According to r²SCAN, Sc2IrSi2 (C2/m) has a plasma frequency of 2.64 eV, a rms Fermi velocity of 2.97 ×10⁵ m/s, a resistivity times mean free path of 22.3 ×10⁻¹⁶ Ω m², a lowest plasma frequency of 2.16 eV, a highest plasma frequency of 2.89 eV and a resistivity times mean free path along best axis of 18.8 ×10⁻¹⁶ Ω m².

At the LDA level, the (0001) facet of TaV2C2 (R-3m) shows a work function of 4.69 eV.

At the a dielectric-dependent hybrid+SOC level, a Ba0.5Ca0.5TiO3/SrSnO3 heterostructure, (001) orientation, at the in-plane lattice constant of KTaO3 shows a hole barrier from the first layer into the second of 0.961 eV, a computed first layer's gap of 3.302 eV and a computed second layer's gap of 4.530 eV.

According to r²SCAN, the (0001) facet of Ti4Au2C2N (P-3m1) (slab: large) has an adsorption energy of F by r2SCAN of 0.10 eV.